Cs3CaZn2F9 (space group P-3m1) | r2SCAN | atomic volume 16.0 Å³ per atom
La4GaSbO (space group Cmcm) | r2SCAN+rVV10 | Bader volume averaged over La sites 26.0 Å^3 | Bader volume averaged over Ga sites 38.1 Å^3 | Bader volume averaged over Sb sites 43.3 Å^3 | Bader volume averaged over O sites 12.7 Å^3
YAgSnS4 (space group Imma) | r2SCAN | axial strain ε_a (%) at a volume strain of 1% 0.33 | Δb/b (%) per 1% ΔV/V 0.33 | relative change in cell parameter c (%) for a relative volume change of 1% 0.34
defect chalcopyrite MnGa₂S₄ | r2SCAN | C16 -2.3 GPa
Fe2Pt2Cu3 (space group C2/m) | r2SCAN+SOC | anisotropy constant K 1.99 MJ/m³ | magneto-crystalline anisotropy energy E_MCA 0.56 meV per magnetic atom | magnetic anisotropy field H_K 5.7 T | magnetic hardness parameter √(K/(μ₀M_s²)) 1.79 | BH_max limit 154 kJ/m³ | net spin magnetization 0.88 T
ZrNi2SiGe (space group I4mm) | vdW-DF-C09 (remark: doubtful: it includes the strain energy of another functional's geometry) | enthalpy of formation -0.71 eV per atom
C₁₅H₁₈N₂O₄S (space group P-1) | HSE06 | calculated E_gap 3.79 eV
Y2Ag3SbSe6 (space group C2/m) | r2SCAN | electron effective mass for density of states calculations 1.1 mₑ | 300 K effective density of conduction-band states N_C 2.7e+19 per cm³ | energy separation to the next conduction band 0.72 eV | effective hole mass 0.32 mₑ | valence band DOS mass 0.84 mₑ | 300 K effective density of valence-band states N_V 1.9e+19 per cm³
double perovskite Ca₂AlNbO₆ | r2SCAN with independent particles and HSE06's gap | reciprocal dispersive power 31.0 | polarization-dependent absorption edge shift 0.02 eV | high-frequency dielectric constant ε_∞ in the independent-particle approximation 4.13 | maximum theoretical power conversion efficiency (PCE) of a solar absorber layer 500 nm thick 0.0 % | absorption coefficient at 589 nm 0.00 per μm
Cs₂CoF₆ (space group Fm-3m), (111) face, outermost layer Cs, subsurface 3 F, from the bulk band edges | HSE06 | valence band maximum below the vacuum level 8.68 eV
CoPt₂Ni (space group P2/m) | r2SCAN | d_min(Pt–first shell) 2.637 Å | maximum first-shell bond length around platinum 2.709 Å
La₂NiZn₃Ge₄ (space group P-4m2) | r2SCAN | number of electrons in occupied 3d states per Zn atom 9.9 | occupied Zn 3d band centre relative to E_F -8.02 eV | number of electrons in occupied 4s states per Ge atom 1.5 | occupied Ge 4s band centre relative to E_F -8.84 eV | number of electrons in occupied 4p states per Ge atom 3.3 | occupied Ge 4p band centre relative to E_F -3.26 eV